Computed values

compound; space group; theory; result
SnAgY3S7; P63, #173; DFT (r2SCAN); "number of electrons in occupied 3p states per S atom 4.7; normalized first moment of the occupied S 3p projected density of states about the VBM -2.43 eV"
niobium(IV) oxide; Pbca, #61; DFT (r2SCAN); "number of electrons in occupied 4d states per Nb atom 2.8; DOS-weighted average of E − EF over occupied Nb 4d states -5.45 eV; number of electrons in occupied 2p states per O atom 4.9; DOS-weighted average of E − EF over occupied O 2p states -6.22 eV"